Formula & Symmetry & Theory & Remark & Total spin moment per formula unit [μB] \\
\hline
ThC2 & I4/mmm, tetragonal & PBEsol & - & 0.00 \\
YFe2BeSi & I4mm, tetragonal & r2SCAN & - & 0.00 \\
Nb2NiSe5 & Cmcm, orthorhombic & r2SCAN+rVV10 & - & 0.00 \\
Sb2FeGaO6 & R3, rhombohedral & WC & another spin order may be lower & 5.0 \\
In4WO5 & P-1, triclinic & r2SCAN & - & 0.00 \\
FePb3S4 & Cmmm & PBE & another spin order may be lower & 4.00 \\
MoRe4N3 & P-6m2, hexagonal & r2SCAN & - & 0.00 \\
Li2MoAgB4 & P-6m2 & r2SCAN+rVV10 & - & 0.00 \\
Ni5Ag & P4/mmm & LDA (VWN) & another spin order may be lower & 2.78 \\
HfCo2Ga & Fm-3m, cubic & r2SCAN+SOC & other calculations of this phase find no net moment & 1.03 \\
LiCoAsO4 & Pnma, orthorhombic & r2SCAN+U & - & 0.00 \\
Sc2TaNbGe2 & P-4m2, tetragonal & r2SCAN & - & 1.19 \\
RbBr3 & P2/m, monoclinic & r2SCAN+rVV10 & - & 0.00 \\
MnCu2TeO6 & R3, rhombohedral & MS-PBEl & - & 3.25 \\
Sr15Co2Sc2Ti6O35 & P1 & r2SCAN & the magnetic order is undecided & 4.00 \\
IrCr2SbO8 & Cmmm, orthorhombic & MGGAC & doubtful; another spin order may be lower & 4.00 \\